compound & space group & case & functional & linear specific heat coefficient γ [mJ/(mol K²)] \\
\hline
rhombohedral Au₂Mo₃Ti₃ & R32, #155 & - & PBEsol+DMFT & 23.672 \\
trigonal NbTaSi₃C₅ & P3m1, #156 & under an applied pressure of 1.5 GPa & PBEsol+DMFT & 10.41 \\
hexagonal TiHfGe & P-62m, #189 & - & PBEsol+DMFT & 3.750 \\
trigonal Co₂Ag₂In₃Sb₃ & P3m1, #156 & under an applied pressure of 8 GPa & PBEsol+DMFT & 14.01 \\
hexagonal CoZrC (10-10) & P-62m, #189 & 10.3 Å thin film & PBEsol+DMFT & 11.487 \\
monoclinic NiCo₂Ru₂ & P2/m, #10 & - & PBEsol+DMFT & 63.20 \\
Co5PtCu6 & P-62m & - & PBEsol+DMFT & 214.2 \\
monoclinic FeY₂C₂ & C2/m, #12 & -3% biaxial strain parallel to (001) & PBEsol+DMFT & 15.405 \\